Fr3Rb2IO6 (C2/m, monoclinic)
functional: r2SCAN
splitting of the top two valence bands: 0.01 eV

Al5C3N (P6_3mc, hexagonal), P substituting for C (P_C), site 2a: 0 0 0.35
functional: r²SCAN with HSE06 band edges
no. of unpaired electrons for defect charge +1: 0.00
no. of unpaired electrons for defect charge 0: 1

Ba2Pd6As3 (P-62m)
functional: r2SCAN
ε2 at 0.5 eV excluding the intraband (Drude) term: 40
ε2 at 0.75 eV excluding the intraband (Drude) term: 37
ε2 at 1 eV excluding the intraband (Drude) term: 25
ε2 at 1.25 eV excluding the intraband (Drude) term: 23
ε2 at 1.5 eV excluding the intraband (Drude) term: 20
ε2 at 2 eV excluding the intraband (Drude) term: 16

CdZn3S3Te (P3m1, trigonal), external pressure of 1 GPa
functional: GLLB-SC
theoretical smallest valence-to-conduction band gap at the same k-point: 0.788 eV

Cd2FeGeO4 (P1, triclinic)
functional: r²SCAN+U
largest sphere-integrated spin magnetic moment: 3.38 μB

TaMnIrAl (F-43m, cubic), +1.5% [111] uniaxial strain
functional: r2SCAN
lowest Γ-point phonon frequency excluding acoustic modes (imaginary reported as negative): 167.2 cm-1

ZnV3O8 (Cm, monoclinic)
functional: r²SCAN+U
depth of the other spin channel's band edge below the valence band maximum: 0.62 eV
opposite-spin CBM relative to the overall CBM: 0.19 eV

NaSmSe2 (R-3m, rhombohedral), Se vacancy defect (Vac_Se)
functional: HSE06
remark: further charges may be stable; 4f levels left out
double donor level (2+/1+) above Ev: 1.75 eV
double donor level (2+/1+) below Ec: 0.79 eV
donor level (1+/0) above Ev: 2.44 eV
donor level (1+/0) below Ec: 0.10 eV

La5GaSe8 (I-4, tetragonal)
functional: r²SCAN+rVV10
highest phonon frequency ω_max: 208 cm-1
zone-center wavenumber νLO of the highest longitudinal mode: 208 cm-1
average phonon wavenumber: 115 cm-1
Debye temperature ΘD based on the mean phonon frequency ⟨ω⟩: 221 K
largest phonon band gap: 0 cm-1
vibrational zero-point energy: 21.4 meV per atom

TlCeTe2 (R-3m)
functional: r²SCAN+rVV10 shifted to the HSE06 gap
refractive index at 589 nm (E ⊥ c): 3.33
refractive index at 589 nm for light polarized along c: 3.28

SnPbGe2 (Pmc2_1, orthorhombic), biaxially strained by -0.8% in the (001) plane
functional: r2SCAN
lowest Γ-point phonon frequency excluding acoustic modes (imaginary reported as negative): 28.23 cm-1

Rh2B (Pnma)
functional: r2SCAN
NN Rh–B separation: 2.08 Å